First-principles data

Calculations on MnFe6Ga (P-6m2) with r2SCAN (remark: doubtful) yield a volume of the conventional unit cell of 101.9 Å³ and a number of formula units Z of 1.